First-principles data

Calculations on Nb8Mo6FeNi [Fmmm] (at 9 GPa) with PET-MAD-S 1.6 (machine-learned potential) yield an atomic volume of 15 A^3/atom.
With r²SCAN+U, we obtain for Cr1 Ge1 O6 Sn1 [P42nm] a calculated minimum direct band gap of 0.56 eV and a bandgap calculated with spin–orbit coupling (SOC) of 0.52 eV.
With r²SCAN, we obtain for Al1 N1 Sc3 [Cmmm] an unscreened free-carrier plasma energy ħω_p of 2.28 eV, a minimum unscreened plasma energy over polarizations of 1.66 eV, a lowest bulk plasmon energy of 13.86 eV, a solar absorptivity of the opaque material of 52 %, a visible light transmittance of a 10 nm film of 26 % and a width of the hyperbolic frequency range of 0.00 eV.
Calculations on C2 N1 Se3 Zr6 [C2/m] with GGA-PBEsol yield a near-Fermi-level density of states (DOS, window half-width ≈ 0.4 eV) of 0.400 states/eV per atom.
With r²SCAN, we obtain for C2 Si1 Ta4 [Cmcm] a free-carrier plasma frequency of 3.03 eV, an RMS Fermi velocity of 3.94 ×10⁵ m/s, a product of electrical resistivity ρ and carrier mean free path λ of 22.5 ×10⁻¹⁶ Ω m², a minimum unscreened plasma frequency of 2.90 eV, a maximum Drude plasma frequency of 3.28 eV and a ρλ along the most favorable axis of 19.4 ×10⁻¹⁶ Ω m².
With LAK, we obtain for Au3InBi [P3m1] a near-Fermi-level density of states (DOS, window half-width ≈ 0.2 eV) of 0.317 states/eV per atom.
With r²SCAN, we obtain for Mo6 V1 W1 [P4/mmm] a (ρλ)_max (worst transport axis) of 8.92 ×10⁻¹⁶ Ω m².
With DFT-LDA, we obtain for Si1 Zr2 [P-62m] a near-Fermi-level density of states (DOS, window half-width ≈ 0.2 eV) of 0.807 states/eV per atom.
With r²SCAN, we obtain for Bi1 F7 Sr1 [P21/m] a calculated minimum direct band gap of 2.82 eV and a bandgap calculated with spin–orbit coupling (SOC) of 2.86 eV.
Calculations on Cu2 Ru1 Y8 [C2/m] with r²SCAN yield a net spin moment of 0.0 Bohr magnetons per atom.
With GGA-PBEsol, we obtain for 8H-ZnS [P63mc] (-1.2% biaxial strain in the (11-20) plane) a harmonic average of the effective mass of holes over crystal directions of 0.396 m_0, a total energy per atom referenced to zero strain of 2.584 meV per atom and an average in-plane stress (σxx + σyy)/2 (tensile > 0) of -1.623 GPa. Measurements on unstrained ZnS (phase not stated) find a hole mass of 0.58 m_e.
With r²SCAN+U, we obtain for Mn7SiO12 [I41/acd] a VB effective density of states at room temperature of 1.4e+21 per cm³, an E(VB) − E(VB−1) in the spin channel of the valence-band maximum of 0.00 eV and a splitting between the highest spin-up and highest spin-down valence states of 1.82 eV.
With r²SCAN shifted to the HSE06 gap, we obtain for Cr1 Na1 O4 Tl1 [P21/m] an energy at which direct absorption first reaches 1 per micrometre of 3.98 eV, a calculated absorption onset energy minus bandgap of 0.17 eV, an energy at which direct absorption first reaches 10 per micrometre of 4.20 eV, a direct optical absorption coefficient α at λ = 589 nm of 0.00 per μm and a maximum theoretical PV efficiency for a 0.5-micrometer-thick absorber (direct absorption only) of 0.0 %.
With r²SCAN, we obtain for Li1 N1 O3 [R-3c] a bulk modulus K of 46 GPa. In the lab, it shows a bulk modulus of 40 GPa.
With r²SCAN, we obtain for Y2MgSe4 spinel a ΔEf of -2.0 eV per atom.
With BLYP, we obtain for CaNiZn4 [P-6m2] a near-Fermi-level density of states (DOS, window half-width ≈ 0.2 eV) of 0.536 states/eV per atom.